Simulation summary

LDA+U gives geikielite (MgTiO3) in R-3, rhombohedral a unit cell volume (hexagonal axes) of 304.9 Å³ and a number of atoms in the cell of 30.
DFT-PBEsol gives W2TaSi2C5 in P3m1 a unit-cell volume (Z = 1) of 119.6 Å³.
DFT-r2SCAN predicts that A15 V3Pb has a unit cell volume of 124.3 Å³, a number of formula units Z of 2 and a volume per atom of 15.54 Å³.
rev-vdW-DF2 gives nickel oxide (NiO) in P4_2/mmc, tetragonal a unit cell volume (Z = 2) of 39.34 Å³.
SevenNet-0 (machine-learned potential) predicts that intermetallic RuCoAl2 in Fm-3m, cubic has a volume of the conventional unit cell of 202.7 Å³, a number of atoms in the cell of 16 and a volume per atom of 12.67 Å³.
PBE+D3 predicts that neodymium telluride (Nd2Te3) in Pnma, orthorhombic has a unit cell volume of 631.8 Å³ and a number of atoms in the cell of 20.
r²SCAN+rVV10 gives cesium tantalum sulfide (CsTaS3) in P6_3mc, hexagonal a volume of the conventional unit cell of 274.9 Å³, a number of formula units Z of 2 and a volume per atom of 27.49 Å³.
GFN1-xTB (tight binding) gives Mo3NbS4Se4 in P3m1, trigonal (remark: doubtful: it relaxed to a cell whose proportions differ from the given one's by over 8%) a unit cell volume (Z = 1) of 219.5 Å³.